| Formula | Space group | Method | Remark | ΔH_mix relative to Y5Mo2S12 (C2/m) and Y5W2S12 (C2/m) [meV atom⁻¹] |
|---|---|---|---|---|
| monoclinic Y5MoWS12 | #5 | DFT-LDA | doubtful: it includes the strain energy of another functional's geometry | 0.086 |